Simulation summary

Task: estimate the LDA result for TiPt2Ni (P4/mmm).
Answer: unit cell volume 53.74 Å³ and number of atoms in the cell 4

Task: estimate the PBE result for Al9 Ni2 Pt1 (P4/mmm).
Answer: cell volume (12 atoms) 174.8 Å³ and volume per atom 14.56 Å³

Q: What does r2SCAN give for I6 Rb2 Sn1 (Fm3̄m)?
A: The unit cell volume (Z = 4) is 1603 Å³ and the volume per atom is 44.53 Å³.

Task: estimate the r2SCAN+U+rVV10 result for NiCl2 (Pnnm).
Answer: cell volume (Z = 2) 113.6 Å³

Q: What does HSE06 give for Gd1 Ir4 Lu1 Ti4 (Cmmm)?
A: The cell volume V is 380.4 Å³ and the number of formula units Z is 2.

Q: What does HSE06 give for Ca1 O4 Zn3 (I4̄2m)?
A: The cell volume V is 209.4 Å³ and the number of atoms in the cell is 16.

Q: What does PBEsol give for S1 Ti1 (P4/nmm)?
A: The conventional cell volume (4 atoms) is 59.08 Å³ and the volume per atom is 14.77 Å³.

Q: What does PBEsol+D3 give for Mg1 O3 Zn2 (I4̄m2)?
A: The conventional cell volume is 141.2 Å³ and the number of formula units Z is 2.

Task: estimate the PBEsol result for AlB2-type TaB2 (P6/mmm).
Answer: cell volume (Z = 1) 27.16 Å³

Task: estimate the GFN1-xTB (tight binding) result for InAl4BP6 (P3m1).
Answer: unit-cell volume 249.0 Å³ and number of atoms in the cell 12

Task: estimate the PBE+D3(BJ) result for HfSnSe4 (P2/m).
Answer: volume of the conventional unit cell (6 atoms) 151.0 Å³

Task: estimate the r2SCAN result for Ca2Au2Ga3Al (Cm).
Answer: unit cell volume 313.8 Å³ and number of atoms in the cell 16